Computed values

crystal, space group, functional, result
Ba1 Cl1 O2 Y1, "P4mm, no. 99", DFT (r2SCAN), volume of the conventional unit cell 115.4 Å³; number of atoms in the cell 5
In3 Si1 Te1 Zr1, "P4/nmm, no. 129", DFT (r2SCAN), unit cell volume 292.4 Å³; number of formula units Z 2
Cd2 Rh1, "P4/mmm, no. 123", hybrid DFT (HSE06), unit-cell volume (Z = 1) 62.62 Å³
MgCu2SiTe4, I-42m, hybrid DFT (HSE06), cell volume (Z = 2) 448.4 Å³; volume per atom 28.02 Å³
Ga7 P5 Sb2, "R3m, no. 160", PET-MAD-S 1.6 (machine-learned potential), "volume of the conventional unit cell (hexagonal axes, Z = 3) 945.0 Å³"
CsCl-type NiHf, -, DFT (PBEsol), unit cell volume 31.07 Å³; number of formula units Z 1
In1 Tm2 Zn1, "Fm-3m, no. 225", DFT (r2SCAN), unit cell volume (16 atoms) 373.1 Å³
Mn2 N1 Zn2, "P4/mmm, no. 123", DFT (r2SCAN), conventional cell volume (Z = 1) 64.60 Å³
Ga1 Pt1 Zn2, "P4/mmm, no. 123", r2SCAN+rVV10, unit cell volume (4 atoms) 56.60 Å³
Ag1 Pb2 S4 Y1, "P2/m, no. 10", DFT (r2SCAN), cell volume (Z = 1) 191.7 Å³
Hg1 Te7 Zn6, "R3m, no. 160", DFT (PBEsol), "volume of the unit cell (hexagonal axes, Z = 3) 1212 Å³; volume per atom 28.85 Å³"
Pb4SnS3Te2, I4mm, DFT (r2SCAN), unit cell volume (20 atoms) 605.2 Å³
As5 Ga6 N2 Sb1, "Cm, no. 8", DFT (PBEsol), volume of the conventional unit cell 549.3 Å³; number of formula units Z 2
K1 La1 S1 Se1, "R3m, no. 160", r2SCANh, unit cell volume (hexagonal axes) 368.5 Å³; number of atoms in the cell 12
Ni6 P1 Ti1, "P4/mmm, no. 123", DFT (r2SCAN), volume of the conventional unit cell 86.91 Å³; number of formula units Z 1
Ga1 Ir3 V2, "P4/mmm, no. 123", r2SCAN+SOC, cell volume 82.30 Å³; number of formula units Z 1